Simulation summary

Calculations on a neutral Cu vacancy in Cu3TaTe2Se2 (Cmm2) with r²SCAN+rVV10 yield a M_tot(with vacancy) − M_tot(pristine) of 0.00 Bohr magnetons. With DFT-LDA, we obtain for a neutral vacancy on the Pt sublattice (V(Pt)) in LiPt7 (Fm-3m) a M_tot(with vacancy) − M_tot(pristine) of 0.00 Bohr magnetons. With DFT (r2SCAN), we obtain for a neutral vacancy on the Co sublattice (V(Co)) in Co3Ni4 (I4/mmm) a M_tot(with vacancy) − M_tot(pristine) of -1.64 Bohr magnetons. With DFT (r2SCAN), we obtain for a neutral C vacancy in Zr3Al4C6 (R-3m) a M_tot(with vacancy) − M_tot(pristine) of 0.00 Bohr magnetons. Calculations on a neutral Cu vacancy in ZrCuGa (F-43m) with DFT (r2SCAN) yield a M_tot(with vacancy) − M_tot(pristine) of 0.00 Bohr magnetons. Calculations on a neutral vacancy on the Al sublattice (V(Al)) in chalcopyrite AgAlTe2 with DFT (r2SCAN) yield a M_tot(with vacancy) − M_tot(pristine) of 2.45 Bohr magnetons. Calculations on a neutral vacancy on the O sublattice (V(O)) in Bi6TeO12 (R-3) with DFT (r2SCAN) yield a M_tot(with vacancy) − M_tot(pristine) of 0.00 Bohr magnetons. With DFT (r2SCAN), we obtain for a neutral vacancy on the Cd sublattice (V(Cd)) in beta-CdP2 (P43212) a M_tot(with vacancy) − M_tot(pristine) of 1.97 Bohr magnetons. Calculations on a neutral vacancy on the Cu sublattice (V(Cu)) in lautite (CuAsS) with DFT (r2SCAN) yield a M_tot(with vacancy) − M_tot(pristine) of 0.00 Bohr magnetons. Calculations on a neutral vacancy on the O sublattice (V(O)) in ordered SrHf0.75Ti0.25O3 (P-1) with DFT (r2SCAN) yield a M_tot(with vacancy) − M_tot(pristine) of 0.00 Bohr magnetons. With DFT (r2SCAN), we obtain for a neutral vacancy on the Cu sublattice (V(Cu)) in CuPtS2 (Pmna) a M_tot(with vacancy) − M_tot(pristine) of 0.00 Bohr magnetons. Calculations on a neutral vacancy on the Mg sublattice (V(Mg)) in Li3Mg5GeSb3 (R3m) with DFT (r2SCAN) yield a M_tot(with vacancy) − M_tot(pristine) of 0.00 Bohr magnetons.